Computed values

When Mg6ZnO7 (I4/mmm) is calculated with DFT (PBEsol), the cell volume (28 atoms) is 263.1 Å³.
We ran r2SCAN meta-GGA on vacancy-ordered double perovskite Rb2PtBr6 and found that its cell volume (Z = 4) is 1167 Å³.
When CuPt-ordered In0.5Ga0.5Sb (R3m) is calculated with TPSS, the cell volume (hexagonal axes, 12 atoms) is 391.8 Å³.
When HfMo2N2 (Immm) is calculated with MS-B86bl, the cell volume is 119.3 Å³ and the number of atoms in the cell is 10.
We ran r2SCAN meta-GGA on TaOsB (Pmma) and found that its cell volume is 220.7 Å³ and its number of atoms in the cell is 18.
We ran DFT (PBEsol) on BaPt3Si (P4mm) and found that its cell volume (Z = 1) is 95.80 Å³.
We ran r2SCAN meta-GGA on W3B (Cmcm) and found that its cell volume is 212.3 Å³ and its number of formula units Z is 4.
We ran r2SCAN+U on Ni2FeO6 (P-31m) and found that its cell volume is 93.96 Å³ and its number of atoms in the cell is 9.
We ran r2SCAN meta-GGA on Th2Pt2Sn (P4/mbm) and found that its cell volume (Z = 2) is 240.9 Å³.
We ran DFT (PBEsol) on Ni2Al (Fm-3m) and found that its cell volume is 157.0 Å³ and its number of atoms in the cell is 12.
We ran r2SCAN+rVV10 on PtSbS (P213) and found that its cell volume is 240.2 Å³ and its number of formula units Z is 4.
When BaSrPtO3 (C2/m) is calculated with MACE-MPA-0 (machine-learned potential), the cell volume is 406.4 Å³ and the number of atoms in the cell is 24.
We ran r2SCAN meta-GGA on Mg3Pd2AuH3 (P4/mmm) and found that its cell volume is 108.5 Å³ and its number of atoms in the cell is 9.
When Ti2PtCuAl2 (P-6m2) is calculated with DFT (PBEsol), the cell volume (6 atoms) is 88.24 Å³ and the volume per atom is 14.71 Å³.
When Na4Mn4P3N (P4mm) is calculated with r2SCAN meta-GGA, the cell volume (Z = 1) is 212.2 Å³.
When MgFe2P2 (Pbcm) is calculated with DFT (PBEsol), the cell volume (Z = 4) is 236.4 Å³.